CaSn (Cmcm): calculated and measured properties

Formation energy
- expt.: -38 kcal/mol, or -0.824 eV/atom (formation enthalpy, 298 K)
- calculated, PET-MAD-S 1.6 (machine-learned potential): -0.764 eV/atom
- calculated, r2SCAN+rVV10: -0.772 eV/atom
- calculated, PET-OMAD-S (machine-learned potential): -0.704 eV/atom
- calculated, WC: -0.737 eV/atom
- calculated, MACE-MPA-0 (machine-learned potential): -0.664 eV/atom
- calculated, DFT (r2SCAN): -0.75 eV/atom
- calculated, DFT (LDA): -0.754 eV/atom
- calculated, DFT-PBE: -0.65 eV/atom
- calculated, optB88-vdW: -0.662 eV/atom
- calculated, PBE+D3(BJ): -0.704 eV/atom
- calculated, DFT-PBEsol: -0.706 eV/atom
- calculated, PET-OMat-S (machine-learned potential): -0.657 eV/atom

Entropy at 300 K
- expt.: 70.7 J/(mol K) (standard entropy, 298 K)
- calculated, DFT-PBEsol: 81.58 J/(K mol CaSn)
- calculated, PET-OMAD-S (machine-learned potential): 82 J/(K mol CaSn)

Melting point
- expt.: 987 °C, or 1260 K (incongruent)
- calculated, DFT-PBEsol: 1177 K
- calculated, DFT (r2SCAN): 1318 K